DFT results

| formula | space group | system | theory | result |
|---|---|---|---|---|
| sulvanite-type Cu3VTe4 | - | temperature: 300 | r²SCAN | lattice thermal conductivity along the most conductive direction at 300 K (BTE, r2SCAN) 6.44 W/m-K; lattice contribution to the thermal conductivity at 300 K (directional average, single isotope per element, r2SCAN + BTE) 6.58 W/m-K; r2SCAN BTE 4ph share of heat-carrying phonon scattering at T = 300 K 12.3 %; κ-weighted median phonon MFP (r2SCAN, BTE, 300 K) 102.3 nm; aa component of the lattice thermal conductivity tensor at 300 K (BTE with r2SCAN force constants) 6.44 W/m-K; b-axis κl at T = 300 K obtained by solving the BTE with the r²SCAN functional 6.44 W/m-K |
| ScGa(BO3)2 | R-3 | - | r²SCAN | lattice thermal conductivity along the most conductive direction at 300 K (BTE, r2SCAN) 15.19 W/m-K |
| CaSc2Te4 | C2/m | temperature: 300 | r²SCAN | lattice thermal conductivity along the most conductive direction at 300 K (BTE, r2SCAN) 4.08 W/m-K; lattice contribution to the thermal conductivity at 300 K (directional average, single isotope per element, r2SCAN + BTE) 3.04 W/m-K; r2SCAN BTE 4ph share of heat-carrying phonon scattering at T = 300 K 5.1 %; κ-weighted median phonon MFP (r2SCAN, BTE, 300 K) 31.4 nm; aa component of the lattice thermal conductivity tensor at 300 K (BTE with r2SCAN force constants) 2.07 W/m-K; b-axis κl at T = 300 K obtained by solving the BTE with the r²SCAN functional 4.08 W/m-K |
| Ag2BeSiTe4 | I-4 | - | r2SCAN+rVV10 | lattice thermal conductivity along the most conductive direction at 300 K (BTE, r2SCAN) 1.59 W/m-K |
| ordered Ba0.2Sr0.8O | C2/m | - | r²SCAN | lattice thermal conductivity along the most conductive direction at 300 K (BTE, r2SCAN) 5.00 W/m-K |
| Be2GeO4 | P21/c | - | r²SCAN | lattice thermal conductivity along the most conductive direction at 300 K (BTE, r2SCAN) 36.88 W/m-K; phonon thermal conductivity divided by linear expansion coefficient at 300 K from r2SCAN 6.28 MW/m |
| ordered Ga0.25Al0.75P | P3m1 | temperature: 300, grain: 20 | r2SCAN+rVV10 | lattice thermal conductivity along the most conductive direction at 300 K (BTE, r2SCAN) 64.55 W/m-K; lattice contribution to the thermal conductivity at 300 K (directional average, single isotope per element, r2SCAN + BTE) 56.41 W/m-K; r2SCAN BTE 4ph share of heat-carrying phonon scattering at T = 300 K 7.2 %; κ-weighted median phonon MFP (r2SCAN, BTE, 300 K) 280.1 nm; aa component of the lattice thermal conductivity tensor at 300 K (BTE with r2SCAN force constants) 64.55 W/m-K; b-axis κl at T = 300 K obtained by solving the BTE with the r²SCAN functional 64.55 W/m-K |
| AgAl5S8 | F-43m | - | r2SCAN+rVV10 | lattice thermal conductivity along the most conductive direction at 300 K (BTE, r2SCAN) 3.44 W/m-K |